Crystal	Space group	Method	Cu 3d PDOS per atom integrated over occupied states	EF-referenced center of mass of the occupied Cu 3d partial DOS [eV]	Ag 4d PDOS per atom integrated over occupied states	EF-referenced center of mass of the occupied Ag 4d partial DOS [eV]
Mg8CuAg2	C2/m	DFT (r2SCAN)	9.9	-3.21	9.9	-5.48